{"compound": "Cu8Fe2O21P4", "space_group": "C2", "system": "temperature: 300", "method": "r²SCAN+U", "remark": "without scattering by spins", "average lattice thermal conductivity of the isotopically pure crystal at 300 K (BTE, r2SCAN+U) [W/(m·K)]": 1.55}
{"compound": "CaFeO10Si4", "space_group": "P4/ncc", "method": "r²SCAN+U", "remark": "without scattering by spins", "average lattice thermal conductivity of the isotopically pure crystal at 300 K (BTE, r2SCAN+U) [W/(m·K)]": 1.70}